* Sn4Au3AgLa2 [P-4m2]: r2SCAN cell volume per atom 24 Å3/atom
* AlInN2 (100) (Pmc21) [wurtzite (11-20)] grown on NaLuS2 (10-14) (R-3m): r2SCAN+rVV10 W_sep 2.02 J m-2, minimum distance across the interface d_min 2.21 angstrom, interface dipole 0.249 eV
* MnCu4S5 [I-4]: r2SCAN net magnetization 0.0 Bohr magnetons per atom
* Rb3U2PuTe6 [C2/m]: r2SCAN+rVV10 shortest U–Te distance 3.17 angstrom, shortest Pu–Te distance 3.18 angstrom, shortest Rb–Te distance 3.63 angstrom
* (100) SnAg2TeSe2 surface [Cmc21], AgSe-terminated, with SnTe beneath, from the bulk band edges: r2SCAN+rVV10 E_vac − E_CBM 5.0 eV
* GaZn4Cu4 [I4/mmm]: r2SCAN average atomic basin volume of copper from Bader analysis 12.6 Å^3, average atomic basin volume of zinc from Bader analysis 12.6 Å^3, average atomic basin volume of gallium from Bader analysis 14.5 Å^3
* Zr9HfMg2 [P4/mmm]: r2SCAN absolute value of the nuclear quadrupole coupling constant of hafnium 590 MHz, max. NQR freq. (Hf) 126 MHz
* SnAg2SeS2 [Cmc21], Se vacancy: r2SCAN+rVV10 with HSE06 band edges (remark: further charges may be stable) emission FWHM at 300 K for hole capture in charge state -1 0.21 eV
* In3PtY10 [P63/mmc]: r2SCAN average atomic basin volume of yttrium from Bader analysis 23.5 Å^3, average atomic basin volume of platinum from Bader analysis 41.0 Å^3, average atomic basin volume of indium from Bader analysis 42.9 Å^3
* RhRuNbSc [F-43m], neutral Ru vacancy, 32-atom simulation cell: GAM density of states within about 0.4 eV of the Fermi energy 0.841 states/eV per atom
* CsEuPSe4 [P21/m]: r2SCAN+rVV10 5p orbital population per Cs atom (occupied states) 6.0, mean energy of the filled cesium 5p states measured from the valence band edge -9.65 eV, 5d orbital population per Eu atom (occupied states) 1.4, 4f orbital population per Eu atom (occupied states) 6.9, mean energy of the filled europium 4f states measured from the valence band edge -0.11 eV, 3p orbital population per P atom (occupied states) 2.9
* Cr8Fe3MgO16 [P-4m2]: r2SCAN+U and HSE06 strongest IR peak position 465 cm^-1, integrated IR intensity (strongest peak) 5692 km/mol, total infrared intensity 21256 km/mol, highest polar longitudinal optical phonon frequency 718 cm^-1
* Al2InRh2NiHf3 [Amm2]: r2SCAN (remark: metallic, and in good metals electrons carry most of the heat) K/G 2.52, speed of sound (longitudinal) 4.78 km/s, transverse acoustic velocity 2.43 km/s, average sound velocity 2.73 km/s, Debye temperature 316 K, minimum lattice thermal conductivity κ_min 0.81 W/m·K
* CrMnIrSi [F-43m]: r2SCAN orbital-resolved DOS at E_F for Cr 3d (eV⁻¹ per Cr atom) 0.99, orbital-resolved DOS at E_F for Mn 3d (eV⁻¹ per Mn atom) 0.069, orbital-resolved DOS at E_F for Ir 5d (eV⁻¹ per Ir atom) 0.18, orbital-resolved DOS at E_F for Si 3p (eV⁻¹ per Si atom) 0.10
* Sc2S3 (001) (Fddd) on top of MgO (100) (Fm-3m): r2SCAN+rVV10 with HSE06 band edges VBO (Sc2S3 − MgO) 1.86 eV, CBO (Sc2S3 − MgO) -2.90 eV
* PtSc2 [Pnma]: r2SCAN hyperbolic bandwidth 0.00 eV, mean imaginary part of the interband dielectric function from 800 to 2500 nm 28